RbLiMgO2 (rubidium lithium magnesium oxide) in C2/m by DFT (r2SCAN) => 4p-projected electron count per Rb site in the occupied bands 6.0, Rb 4p-band center vs. VBM (occupied states) -10.02 eV, 2p-projected electron count per O site in the occupied bands 5.5, O 2p-band center vs. VBM (occupied states) -0.89 eV
C8H14Cl5InN6O3 in P-1 by r²SCAN+rVV10 => 5s-projected electron count per In site in the occupied bands 0.8, In 5s-band center vs. VBM (occupied states) -6.38 eV, 5p-projected electron count per In site in the occupied bands 0.8, In 5p-band center vs. VBM (occupied states) -2.74 eV, 2p-projected electron count per C site in the occupied bands 2.3, C 2p-band center vs. VBM (occupied states) -5.64 eV
silver zinc phosphate in P21/c by DFT (r2SCAN) => 2p-projected electron count per O site in the occupied bands 5.1, O 2p-band center vs. VBM (occupied states) -3.92 eV
InTiMoO6 (indium titanium molybdenum oxide) in P42nm by r²SCAN+U => 4d-projected electron count per Mo site in the occupied bands 3.4, Mo 4d-band center vs. VBM (occupied states) -4.08 eV, 2p-projected electron count per O site in the occupied bands 4.9, O 2p-band center vs. VBM (occupied states) -3.11 eV
Bi3InO6 (bismuth indium oxide) in R-3 by DFT (r2SCAN) => 5p-projected electron count per In site in the occupied bands 0.7, In 5p-band center vs. VBM (occupied states) -3.61 eV, 2p-projected electron count per O site in the occupied bands 5.0, O 2p-band center vs. VBM (occupied states) -2.53 eV
CsMnPO4 in Pna21 by r²SCAN+U => 2p-projected electron count per O site in the occupied bands 5.2, O 2p-band center vs. VBM (occupied states) -3.32 eV
BiAuSeS in R3m by r²SCAN+rVV10 => 6s-projected electron count per Bi site in the occupied bands 2.0, Bi 6s-band center vs. VBM (occupied states) -10.19 eV, 6p-projected electron count per Bi site in the occupied bands 2.2, 5d-projected electron count per Au site in the occupied bands 9.6, Au 5d-band center vs. VBM (occupied states) -2.77 eV, 4p-projected electron count per Se site in the occupied bands 4.6
CoMn2S4 (cobalt manganese sulfide) in C2/m by DFT (r2SCAN) => 3d-projected electron count per Co site in the occupied bands 7.5, Co 3d-band center vs. E_F (occupied states) -2.49 eV, 3d-projected electron count per Mn site in the occupied bands 5.3, Mn 3d-band center vs. E_F (occupied states) -3.53 eV, 3p-projected electron count per S site in the occupied bands 4.8, S 3p-band center vs. E_F (occupied states) -3.86 eV
C3H3BrN2 in P21/c by r²SCAN+rVV10 => 2p-projected electron count per C site in the occupied bands 2.6, C 2p-band center vs. VBM (occupied states) -5.07 eV, 1s-projected electron count per H site in the occupied bands 0.6, H 1s-band center vs. VBM (occupied states) -7.24 eV, 2p-projected electron count per N site in the occupied bands 3.6, N 2p-band center vs. VBM (occupied states) -4.90 eV
La2MgBi4 in P-4m2 by r²SCAN+rVV10 => 5d-projected electron count per La site in the occupied bands 2.1, 4f-projected electron count per La site in the occupied bands 0.2, La 4f-band center vs. E_F (occupied states) -0.93 eV, 6s-projected electron count per Bi site in the occupied bands 1.7, Bi 6s-band center vs. E_F (occupied states) -10.28 eV, 6p-projected electron count per Bi site in the occupied bands 3.6
intermetallic ZrNiIrZn in I-4m2 by DFT (r2SCAN) => 3d-projected electron count per Zn site in the occupied bands 9.9, Zn 3d-band center vs. E_F (occupied states) -7.37 eV
römerite (Fe3(SO4)4·14H2O) by r²SCAN+U+rVV10 => 2p-projected electron count per O site in the occupied bands 5.0, O 2p-band center vs. VBM (occupied states) -5.66 eV
K2BaOsO5 (potassium barium osmium oxide) in Immm by DFT (r2SCAN) => 3p-projected electron count per K site in the occupied bands 5.9, K 3p-band center vs. VBM (occupied states) -13.34 eV, 5p-projected electron count per Ba site in the occupied bands 5.9, Ba 5p-band center vs. VBM (occupied states) -12.04 eV, 5d-projected electron count per Os site in the occupied bands 5.0, Os 5d-band center vs. VBM (occupied states) -5.20 eV
Ba2CePaSb4 (barium cerium protactinium antimonide) in P2/m by r²SCAN+rVV10 => 5p-projected electron count per Ba site in the occupied bands 6.0, Ba 5p-band center vs. VBM (occupied states) -13.58 eV, 5d-projected electron count per Ce site in the occupied bands 1.9, 4f-projected electron count per Ce site in the occupied bands 1.2, Ce 4f-band center vs. VBM (occupied states) -0.09 eV, 6d-projected electron count per Pa site in the occupied bands 2.9
BaNiPuO6 (barium nickel plutonium oxide) in C2/c by r²SCAN+U => 5p-projected electron count per Ba site in the occupied bands 5.9, Ba 5p-band center vs. VBM (occupied states) -10.43 eV, 3d-projected electron count per Ni site in the occupied bands 8.0, Ni 3d-band center vs. VBM (occupied states) -3.36 eV, 6d-projected electron count per Pu site in the occupied bands 1.6, Pu 6d-band center vs. VBM (occupied states) -3.75 eV
intermetallic HoNiIn in P-62m by DFT (r2SCAN) => 5p-projected electron count per In site in the occupied bands 2.3, In 5p-band center vs. E_F (occupied states) -2.53 eV